DFT results

formula  symmetry  theory  result
Ge2HfN4  Pm  GGA-PBE  volume of the conventional unit cell (Z = 2) 201.4 Å³
orthorhombic Ti<sub>2</sub>Sb  Pnma, No. 62  r2SCAN meta-GGA  volume of the conventional unit cell (Z = 4) 225.2 Å³
rhombohedral AlInO<sub>3</sub>  R-3c, No. 167  MACE-MPA-0 (machine-learned potential)  volume of the conventional unit cell (hexagonal axes) 307.6 Å³; number of atoms in the cell 30
K2TeI6  Fm-3m  r2SCAN+rVV10  volume of the conventional unit cell (36 atoms) 1537 Å³
orthorhombic LiNaTe  Pnma, No. 62  HSE06+D3  volume of the conventional unit cell 264.8 Å³; number of formula units Z 4; volume per atom 22.07 Å³
trigonal AlGaN<sub>2</sub>  P3m1, No. 156  revPBE  volume of the conventional unit cell 45.51 Å³; number of formula units Z 1
orthorhombic In<sub>2</sub>La<sub>2</sub>BaSe<sub>7</sub>  Pbam, No. 55  SCAN  volume of the conventional unit cell 671.0 Å³; number of formula units Z 2
orthorhombic In<sub>2</sub>Mg<sub>5</sub>Sr  Immm, No. 71  r2SCAN meta-GGA  volume of the conventional unit cell 426.7 Å³; number of atoms in the cell 16
Al2PSb  P3m1  GGA-PBEsol  volume of the conventional unit cell 98.02 Å³; number of formula units Z 1
rhombohedral CuCo<sub>2</sub>Y  R-3m, No. 166  GGA-PBEsol  volume of the conventional unit cell (hexagonal axes) 510.8 Å³; number of atoms in the cell 36
orthorhombic NiAgY  Imma, No. 74  r2SCAN meta-GGA  volume of the conventional unit cell (12 atoms) 218.0 Å³
tetragonal InCuOTe  P4/nmm, No. 129  r2SCAN meta-GGA  volume of the conventional unit cell (Z = 2) 146.9 Å³; volume per atom 18.37 Å³
tetragonal NiAu<sub>2</sub>ScB  P4/mmm, No. 123  GGA-PBEsol  volume of the conventional unit cell 74.05 Å³; number of atoms in the cell 5; volume per atom 14.81 Å³
rock-salt YAs  Fm-3m  GGA-PBEsol  volume of the conventional unit cell (8 atoms) 190.2 Å³
ZrN  P63/mmc  GGA-PBEsol  volume of the conventional unit cell 47.11 Å³; number of atoms in the cell 4; volume per atom 11.78 Å³
tetragonal ordered ZnSe<sub>0.5</sub>S<sub>0.5</sub>  P-4m2, No. 115  PET-OMAD-S (machine-learned potential)  volume of the conventional unit cell (4 atoms) 82.97 Å³
tetragonal Co<sub>2</sub>VNbSb<sub>2</sub>  P-4m2, No. 115  GGA-PBEsol  volume of the conventional unit cell (Z = 1) 99.87 Å³
monoclinic AgAuPt<sub>7</sub>Pd<sub>2</sub>  Cm, No. 8  PET-OMat-S (machine-learned potential)  volume of the conventional unit cell 349.1 Å³; number of formula units Z 2
zinc-blende BeTe  -  HSE06 hybrid DFT  volume of the conventional unit cell (Z = 4) 178.9 Å³; volume per atom 22.36 Å³
trigonal AlMo<sub>4</sub>CP<sub>2</sub>  P-3m1, No. 164  r2SCAN meta-GGA  volume of the conventional unit cell 113.0 Å³; number of atoms in the cell 8
BaPt2Ga2  I4/mmm  vdW-DF2  volume of the conventional unit cell (Z = 2) 244.6 Å³
monoclinic GaInO<sub>3</sub>  Cm, No. 8  MACE-MPA-0+D3(BJ) (machine-learned potential)  volume of the conventional unit cell (Z = 4) 243.5 Å³
monoclinic PrLiO<sub>2</sub>  P2<sub>1</sub>/c, No. 14  GGA-PBEsol  volume of the conventional unit cell 190.2 Å³; number of atoms in the cell 16; volume per atom 11.88 Å³
orthorhombic CoBa<sub>3</sub>  Cmmm, No. 65  r2SCAN+rVV10  volume of the conventional unit cell 363.2 Å³; number of formula units Z 2
monoclinic ordered Hf<sub>0.25</sub>Ti<sub>0.75</sub>O<sub>2</sub>  C2/m, No. 12  GGA-PBE  volume of the conventional unit cell (24 atoms) 268.4 Å³
tetragonal LuGe<sub>2</sub>TaO<sub>6</sub>  P4/mmm, No. 123  GGA-PBEsol  volume of the conventional unit cell (Z = 1) 135.7 Å³
orthorhombic PdNb<sub>4</sub>  Fmmm, No. 69  r2SCAN+rVV10  volume of the conventional unit cell 342.6 Å³; number of formula units Z 4
trigonal ordered Hf<sub>0.5</sub>Zr<sub>0.5</sub>N  P3m1, No. 156  revPBE  volume of the conventional unit cell (16 atoms) 194.4 Å³
tetragonal SiGe<sub>3</sub>  P-4m2, No. 115  Tersoff (force field)  volume of the conventional unit cell 87.74 Å³; number of formula units Z 1; volume per atom 21.93 Å³
Co2Sn3Si  Pn-3m  GGA-PBEsol  volume of the conventional unit cell (12 atoms) 210.4 Å³
GeNbO4  P21/c  r2SCAN meta-GGA  volume of the conventional unit cell (24 atoms) 312.0 Å³
Cd4STe3  Amm2  HISS+SOC  volume of the conventional unit cell 514.1 Å³; number of atoms in the cell 16; volume per atom 32.13 Å³